Computed values

* ScPO₄·2H₂O (No. 14): r2SCAN shifted to the HSE06 gap long-wavelength limit of the optical refractive index n∞ 1.58, optical permittivity ε_opt 2.50, refractive index n (λ = 589 nm) 1.59, long-wavelength birefringence 0.031, double refraction for 589 nm light 0.032, reciprocal dispersive power 61 [experiment: refractive index = 1.59 (kolbeckite, at 589 nm)]
* Ba₂Ge(101̄1) surface (No. 189): DFT (r2SCAN) E_surf 0.5 J/m²